According to r²SCAN+rVV10, PtLa2As (Cmcm) has a calculated VBM–CBM gap of 0.00 eV.
At the HSE06 level, SrTe3O8 (P4_2/m) shows a calculated VBM–CBM gap of 3.72 eV.
According to HSE06, GaFeBi2O6 (R3) has a calculated VBM–CBM gap of 3.53 eV.
At the HSE06 level, GeO (germanium(II) oxide) (Pbcm) shows a calculated VBM–CBM gap of 3.09 eV.
At the r2SCAN level, KLiSn4Cl10 (I422) (at 4.5 GPa) shows a calculated VBM–CBM gap of 3.04 eV.
At the HISS level, a film with its surfaces parallel to the (100) planes of Co2Ge (dicobalt germanide) (roughly 7 angstroms thick) shows a calculated VBM–CBM gap of 0.00 eV.
At the PBEsol level, PtNiCoFe (Pm) (2:2 superlattice) shows a calculated VBM–CBM gap of 0.00 eV.
According to M06-SX, Al2GaP2As (P3m1) (under biaxial strain of +0.75% in the (0001) plane) has a calculated VBM–CBM gap of 2.15 eV.
According to HSE06, K3NpO6H2 (Pccn) has a calculated VBM–CBM gap of 3.52 eV.
According to HSE06, a random solid solution of AgAl(S1−xSex)2 (x = 0.625) (I-42d) has a calculated VBM–CBM gap of 2.55 eV.
According to LDA, a film with its surfaces parallel to the (100) planes of AuNiPdTi (roughly 8 angstroms thick) has a calculated VBM–CBM gap of 0.00 eV.
According to HSE06, α-Ga4GeO8 has a calculated VBM–CBM gap of 4.25 eV.